Calculated properties

[DFT-r2SCAN] triclinic RuP3O9 (P-1): energy above hull = 0.0 meV/atom, cohesive energy = 5.24 eV/atom, density = 3.07 g/cm³
[r²SCAN+SOC] tetragonal MgCd4O5 (I4/m) (remark: The undoped crystal's own electrons and holes change the coefficient by 10 μV/K or more up to 10¹⁹ per cm³ at 600 K and up to 10²⁰ at 900 K, and the second set's often at heavier doping and lower temperature too. Those values, of which some even have their sign reversed, hang on the gap, and on giving electrons and holes the same relaxation time. r2SCAN usually makes a gap too narrow. HSE06 gives these bands a gap of 1.33 eV): undoped Seebeck coefficient with scattering by density of states (600 K) = -375 μV/K, undoped Seebeck coefficient with scattering by density of states (900 K) = -237 μV/K
[DFT-r2SCAN] tetragonal Sr2Pt4AgZn3 (P-4m2): mean interband ε2 from 800 to 2500 nm = 37
[DFT-HSE06] monoclinic SrCa(O2)2 (C2/m): computed band gap = 4.20 eV
[DFT-r2SCAN] URuH5 (Immm): nearest neighbours (Ru–H) = 1.69 Å, nearest neighbours (U–H) = 2.37 Å
[DFT-r2SCAN] orthorhombic Ti6NbRh5 (Immm): states at the Fermi level per eV per atom of its element (Ti 3d) = 0.66, states at the Fermi level per eV per atom of its element (Nb 4d) = 0.31, states at the Fermi level per eV per atom of its element (Rh 4d) = 0.41
[HISS+SOC] cubic TaS2 (Pa-3) (remark: doubtful: it includes the strain energy of another functional's geometry): energy relative to the P42/mnm structure = 311.2 meV/atom
[DFT-r2SCAN] monoclinic Rb3La3S3Te2Se (Cm): mean distance from the Rb site to its 6 nearest neighbours = 3.521 Å